DFT results

## AlTa$_{2}$C MAX phase (space group P6$_{3}$/mmc, #194)
r2SCAN results
formation energy from the elements: -0.59 eV atom⁻¹

## SnAu$_{8}$Sb$_{6}$ (space group P$\bar{1}$, #2)
r2SCAN results
formation energy from the elements: 0.03 eV atom⁻¹

## MgLa$_{2}$Si$_{2}$ (space group P4/mbm, #127)
r2SCAN results
formation energy from the elements: -0.72 eV atom⁻¹

## GaTi$_{3}$CN (space group P$\bar{3}$m1, #164)
r2SCAN results
formation energy from the elements: -1.22 eV atom⁻¹